Computed values

According to r2SCAN meta-GGA, Pt4Zn4Ga3 (#71) has a unit cell volume of 342.1 Å³ and a number of atoms in the cell of 22.
According to r2SCAN meta-GGA, Zn2AsI (#122) has a unit cell volume (16 atoms) of 436.8 Å³ and a volume per atom of 27.30 Å³.
At the LAK level, TiFeCoSi (#216) shows a unit cell volume of 189.9 Å³ and a number of formula units Z of 4.
According to DFT (PBE), AgGeN (#186) has a unit cell volume (Z = 2) of 87.88 Å³ and a volume per atom of 14.65 Å³.
According to r2SCANh+SOC, InGaAlSb3 (#8) has a unit cell volume of 739.1 Å³ and a number of atoms in the cell of 24.
According to DFT (PBE), Sm3Co3Ga (#63) has a unit cell volume (28 atoms) of 555.0 Å³.
According to r2SCAN meta-GGA, YCo9Al2 (#127) has a unit cell volume of 304.1 Å³ and a number of atoms in the cell of 24.
According to r2SCAN meta-GGA, Li6Pt2N3 (#38) has a unit cell volume of 272.8 Å³, a number of formula units Z of 2 and a volume per atom of 12.40 Å³.
At the r2SCAN meta-GGA level, thallium(I) nitrite (#38) shows a unit cell volume of 135.0 Å³, a number of formula units Z of 2 and a volume per atom of 16.88 Å³.
At the r2SCAN+U level, LiCeTiO4 (#129) shows a unit cell volume (14 atoms) of 170.1 Å³ and a volume per atom of 12.15 Å³.
According to r2SCAN+rVV10, TaNb2MoS2 (#99) has a unit cell volume of 100.1 Å³ and a number of atoms in the cell of 6.
At the Stillinger-Weber (force field) level, Cd2Hg2SeS3 (#5) shows a unit cell volume of 410.9 Å³ and a number of atoms in the cell of 16.
At the PET-OMAD-S (machine-learned potential) level, Ga5Al3Sb4As4 (Amm2) shows a unit cell volume (32 atoms) of 821.8 Å³ and a volume per atom of 25.68 Å³.
At the r2SCAN meta-GGA level, RbLaSiO4 (#62) shows a unit cell volume (Z = 4) of 403.2 Å³ and a volume per atom of 14.40 Å³.
According to r2SCAN meta-GGA, YScN2 (#129) has a unit cell volume (8 atoms) of 105.4 Å³.
According to DFT (PBE), YP (Fm-3m) has a unit cell volume of 182.2 Å³, a number of atoms in the cell of 8 and a volume per atom of 22.78 Å³.